{"compound": "Tb on top of ZnS(110)", "method": "r2SCAN with HSE06 band edges", "remark": "this method failed a lab check: a barrier's change between two contacts on one III–V crystal; this method failed a lab check: a barrier's change between two nitrides or other such compounds on Si or Ge; 4f levels left out", "n-type Schottky barrier height [eV]": 1.14, "p-type Schottky barrier height [eV]": 2.21}
{"compound": "ZrS2 monolayer on a Nb(100) electrode", "method": "r2SCAN+rVV10 with HSE06 band edges", "remark": "the sheet didn't stay whole; this method failed a lab check: a barrier's change between two contacts, against spectra", "n-type Schottky barrier height [eV]": 0.617, "p-type Schottky barrier height [eV]": 1.369}
{"compound": "Al(110) [Fm-3m] deposited on LaCuOSe(100) [P4/nmm], fit 4", "method": "r2SCAN+rVV10 with HSE06 band edges", "remark": "this method failed a lab check: a barrier's change between two metals on one substrate", "n-type Schottky barrier height [eV]": 1.32, "p-type Schottky barrier height [eV]": 1.31}
{"compound": "VB2(10-11) [P6/mmm] deposited on CaPdF6(01-12) [R-3]", "method": "r2SCAN+rVV10 with HSE06 band edges", "remark": "this method failed a lab check: a barrier's change between two metals on one substrate", "n-type Schottky barrier height [eV]": 1.02, "p-type Schottky barrier height [eV]": 3.41}
{"compound": "MoO2(100) [P42/mnm] deposited on YScO3(110) [Pnma]", "method": "r2SCAN+rVV10 with HSE06 band edges", "remark": "this method failed a lab check: a barrier's change between two metals on one substrate", "n-type Schottky barrier height [eV]": 3.22, "p-type Schottky barrier height [eV]": 3.08}
{"compound": "amorphous Zr0.9Y0.1O1.95 on AlGaAs2", "method": "r2SCAN with hybrid band edges", "remark": "a learned potential made the glass; this method failed its lab check", "electron injection barrier [eV]": 0.796, "hole injection barrier [eV]": 2.954}
{"compound": "LaSi2 on top of AlP(110)", "method": "r2SCAN with HSE06 band edges", "remark": "this method failed a lab check: a barrier's change between two contacts on one III–V crystal; this method failed a lab check: a barrier's change between two nitrides or other such compounds on Si or Ge", "n-type Schottky barrier height [eV]": 0.921, "p-type Schottky barrier height [eV]": 1.34}
{"compound": "MgAu(100) [Pm-3m] deposited on Te2SO7(010) [Pmn21]", "method": "r2SCAN+rVV10 with HSE06 band edges", "remark": "this method failed a lab check: a barrier's change between two metals on one substrate", "n-type Schottky barrier height [eV]": 2.16, "p-type Schottky barrier height [eV]": 2.67}
{"compound": "TiCu on top of O-terminated diamond(111)", "method": "r2SCAN with HSE06 band edges", "remark": "this method failed its lab check", "n-type Schottky barrier height [eV]": 3.22, "p-type Schottky barrier height [eV]": 2.07}
{"compound": "ScIr2 on top of c-BN(110)", "method": "r2SCAN with HSE06 band edges", "remark": "this method failed its lab check", "n-type Schottky barrier height [eV]": 2.42, "p-type Schottky barrier height [eV]": 3.36}
{"compound": "CoAl(110) on LaAlO3(10−14) (rhombohedral perovskite structure)", "method": "r2SCAN+rVV10 with HSE06 band edges", "n-type Schottky barrier height [eV]": 1.55}
{"compound": "I4/mmm Mn3Ga(100) on Pm-3m LaAlO3(100)", "method": "r2SCAN+rVV10 with HSE06 band edges", "remark": "this method failed a lab check: a barrier's change between two metals on one substrate", "n-type Schottky barrier height [eV]": 0.77, "p-type Schottky barrier height [eV]": 4.10}
{"compound": "In on top of AlGaAs2(001)", "method": "r2SCAN with HSE06 band edges", "remark": "this method failed a lab check: a barrier's change between two contacts on one III–V crystal; this method failed a lab check: a barrier's change between two nitrides or other such compounds on Si or Ge", "n-type Schottky barrier height [eV]": 1.15, "p-type Schottky barrier height [eV]": 0.59}
{"compound": "Pd2Si(0001) [P-62m] deposited on MgO2H2(0001) [P-3m1]", "method": "r2SCAN+rVV10 with HSE06 band edges", "remark": "this method failed a lab check: a barrier's change between two metals on one substrate", "n-type Schottky barrier height [eV]": 4.40, "p-type Schottky barrier height [eV]": 2.14}
{"compound": "ZrSiSe(001) [P4/nmm] deposited on Y2Ti2O7(100) [Fd-3m]", "method": "r2SCAN+rVV10 with HSE06 band edges", "remark": "this method failed a lab check: a barrier's change between two metals on one substrate", "n-type Schottky barrier height [eV]": 1.71, "p-type Schottky barrier height [eV]": 2.79}
{"compound": "Al(100) [Fm-3m] deposited on NaI(100) [Fm-3m]", "method": "r2SCAN+rVV10 with HSE06 band edges", "remark": "this method failed a lab check: a barrier's change between two metals on one substrate", "n-type Schottky barrier height [eV]": 2.37, "p-type Schottky barrier height [eV]": 2.10}
{"compound": "LaMg(110) [Pm-3m] deposited on ZnS(110) [F-43m]", "method": "r2SCAN+rVV10 with HSE06 band edges", "remark": "this method failed a lab check: a barrier's change between two metals on one substrate", "n-type Schottky barrier height [eV]": 0.97, "p-type Schottky barrier height [eV]": 2.43}
{"compound": "TiSi(001) [Pnma] deposited on CdS(11-20) [P63mc]", "method": "r2SCAN+rVV10 with HSE06 band edges", "remark": "this method failed a lab check: a barrier's change between two metals on one substrate", "n-type Schottky barrier height [eV]": -0.02, "p-type Schottky barrier height [eV]": 2.21}
{"compound": "Fm-3m DyH2(110) on Pa-3 FeS2(100)", "method": "r2SCAN+rVV10 with HSE06 band edges", "remark": "this method failed a lab check: a barrier's change between two metals on one substrate; 4f levels left out", "n-type Schottky barrier height [eV]": 0.31, "p-type Schottky barrier height [eV]": 1.93}
{"compound": "P63/mmc Ti2AlC(0001) on P63/mmc WSe2(0001)", "method": "r2SCAN+rVV10 with HSE06 band edges", "remark": "this method failed a lab check: a barrier's change between two metals on one substrate", "n-type Schottky barrier height [eV]": 0.58, "p-type Schottky barrier height [eV]": 0.84}
{"compound": "Zr(0001) [P63/mmc] deposited on Bi2TeO5(100) [Aem2]", "method": "r2SCAN+rVV10 with HSE06 band edges", "remark": "this method failed a lab check: a barrier's change between two metals on one substrate", "n-type Schottky barrier height [eV]": 0.98, "p-type Schottky barrier height [eV]": 2.10}
{"compound": "FeCo(110) [Pm-3m] deposited on KErS2(10-14) [R-3m]", "method": "r2SCAN+rVV10 with HSE06 band edges", "remark": "this method failed a lab check: a barrier's change between two metals on one substrate; 4f levels left out", "n-type Schottky barrier height [eV]": 0.64, "p-type Schottky barrier height [eV]": 2.56}
{"compound": "MnAlGe on top of β-Ga2O3(100)", "method": "r2SCAN with HSE06 band edges", "remark": "this method failed its lab check", "n-type Schottky barrier height [eV]": 0.06, "p-type Schottky barrier height [eV]": 4.12}
{"compound": "Fe5Si3 on top of Si(100)", "method": "r2SCAN with HSE06 band edges", "n-type Schottky barrier height [eV]": 0.548, "p-type Schottky barrier height [eV]": 0.571}
{"compound": "Ti2Cu3 on top of InAlAs2(001)", "method": "r2SCAN with HSE06 band edges", "remark": "this method failed its lab check", "n-type Schottky barrier height [eV]": 0.48, "p-type Schottky barrier height [eV]": 0.88}
{"compound": "amorphous La0.8Hf0.2O0.97N0.42 on 4H-SiC", "method": "r2SCAN with hybrid band edges", "remark": "a learned potential made the glass; this method failed a lab check: barrier for electrons", "electron injection barrier [eV]": -0.214}
{"compound": "Fm-3m Au(100) on Fm-3m NiO(100)", "method": "r2SCAN+rVV10 with HSE06 band edges", "remark": "this method failed a lab check: a barrier's change between two metals on one substrate", "n-type Schottky barrier height [eV]": 2.59, "p-type Schottky barrier height [eV]": 2.04}
{"compound": "Fm-3m Au(111) on F-43m GaP(111)B", "method": "r2SCAN+rVV10 with HSE06 band edges", "remark": "this method failed a lab check: a barrier's change between two metals on one substrate", "n-type Schottky barrier height [eV]": 1.41, "p-type Schottky barrier height [eV]": 0.800, "measured": "Au on GaP: Schottky barrier for electrons = 1.3 eV (300 K), Schottky barrier for holes = 0.96 eV (excess group-V element expected at interface)"}
{"compound": "Pt2Te3 on top of ZnO(000-1)", "method": "r2SCAN with HSE06 band edges", "remark": "this method failed its lab check", "n-type Schottky barrier height [eV]": 1.57, "p-type Schottky barrier height [eV]": 0.93}
{"compound": "Rh2Sn on top of GaN(000-1)", "method": "r2SCAN with HSE06 band edges", "remark": "this method failed its lab check", "n-type Schottky barrier height [eV]": 1.90, "p-type Schottky barrier height [eV]": 1.25}
{"compound": "Au(100) [Fm-3m] deposited on CuGaO2(01-12) [R-3m]", "method": "r2SCAN+rVV10 with HSE06 band edges", "remark": "this method failed a lab check: a barrier's change between two metals on one substrate", "n-type Schottky barrier height [eV]": 1.14, "p-type Schottky barrier height [eV]": 1.30}
{"compound": "ZrSe3 monolayer on a ZrC(100) electrode", "method": "r2SCAN+rVV10 with HSE06 band edges", "remark": "the sheet didn't stay whole; this method failed a lab check: a barrier's change between two contacts, against spectra", "n-type Schottky barrier height [eV]": 0.723, "p-type Schottky barrier height [eV]": 0.501}